Ni(001) in contact with N-ended TaN(10−12) (tungsten carbide structure) by r2SCAN+rVV10 => work of separation W_sep 2.91 J m⁻², adhesion work (no more than twice the surface energy of the metal) 2.91 J m⁻², contact angle (CA) 90 degrees, separation between the metal and substrate slabs 1.46 angstrom
TaMoCo4 [F-43m] by r²SCAN => CIE L* 81, a* value 1, b* (CIELAB color) 1, CIELAB chroma C* 1